Formula & Functional & Remark & n (λ = 633 nm) \\
\hline
amorphous Sn59Al27In14 oxide & r2SCAN with HSE06's shift & a learned potential made the glass & 1.979 \\
amorphous In$_{0.65}$Mg$_{0.14}$Ge$_{0.13}$Zn$_{0.08}$O$_{1.455}$ & r2SCAN with HSE06's shift & a learned potential made the glass & 2.040 \\
amorphous Si–N–H (67 at.% Si, 10 at.% N and 23 at.% H, 2.330 g/cm3) & r2SCAN with HSE06's shift & a learned potential made the glass; this method failed a lab check: refractive index & 3.693 \\
amorphous N$_{0.52}$Si$_{0.48}$ (2.539 g/cm3) & r2SCAN with HSE06's shift & a learned potential made the glass; this method failed a lab check: refractive index & 2.218 \\
amorphous Sn$_{0.6}$Hf$_{0.24}$Ga$_{0.16}$O$_{1.92}$ & r2SCAN with HSE06's shift & a learned potential made the glass & 2.043 \\
amorphous Zn78Hf22 oxide & r2SCAN with HSE06's shift & a learned potential made the glass & 2.031 \\
amorphous Si$_{0.42}$C$_{0.34}$N$_{0.24}$ (2.856 g/cm3) & r2SCAN with HSE06's shift & a learned potential made the glass; this method failed a lab check: refractive index & 2.507 \\
amorphous Si72N28 at 2.661 g/cm³ & r2SCAN with HSE06's shift & a learned potential made the glass; this method failed a lab check: refractive index & 3.621 \\
amorphous Ga$_{0.5}$In$_{0.5}$O$_{1.5}$ & r2SCAN with HSE06's shift & a learned potential made the glass & 2.009 \\
amorphous B63N20H17 at 2.378 g/cm³ & r2SCAN with HSE06's shift & a learned potential made the glass; this method failed a lab check: refractive index & 2.628 \\
amorphous Sn40In33Ge27 oxide & r2SCAN with HSE06's shift & a learned potential made the glass & 2.049 \\
amorphous Zn65In22W7Si6 oxide & r2SCAN with HSE06's shift & a learned potential made the glass & 2.043 \\
amorphous In$_{0.66}$Mg$_{0.29}$Ge$_{0.05}$O$_{1.38}$ & r2SCAN with HSE06's shift & a learned potential made the glass & 2.020 \\
amorphous In$_{0.82}$Zn$_{0.18}$O$_{1.41}$ & r2SCAN with HSE06's shift & a learned potential made the glass & 2.177 \\
amorphous Sn$_{0.41}$Zn$_{0.4}$In$_{0.19}$O$_{1.505}$ & r2SCAN with HSE06's shift & a learned potential made the glass & 2.086 \\
amorphous In45Sn25Zr19Mg11 oxide & r2SCAN with HSE06's shift & a learned potential made the glass & 2.064 \\
amorphous In$_{0.64}$Sn$_{0.31}$Zn$_{0.05}$O$_{1.63}$ & r2SCAN with HSE06's shift & a learned potential made the glass & 2.122 \\
amorphous Sn$_{0.54}$Al$_{0.27}$Ga$_{0.1}$In$_{0.09}$O$_{1.77}$ & r2SCAN with HSE06's shift & a learned potential made the glass & 1.969 \\
amorphous In$_{0.63}$Sn$_{0.2}$Ga$_{0.17}$O$_{1.6}$ & r2SCAN with HSE06's shift & a learned potential made the glass & 2.100 \\
amorphous In$_{0.55}$Zn$_{0.45}$O$_{1.275}$ & r2SCAN with HSE06's shift & a learned potential made the glass & 2.162 \\
amorphous Sn$_{0.58}$Zn$_{0.42}$O$_{1.58}$ & r2SCAN with HSE06's shift & a learned potential made the glass & 2.092 \\
amorphous B–C–H (56 at.% B, 39 at.% C and 5 at.% H, 2.531 g/cm3) & r2SCAN with HSE06's shift & a learned potential made the glass; this method failed a lab check: refractive index & 3.143 \\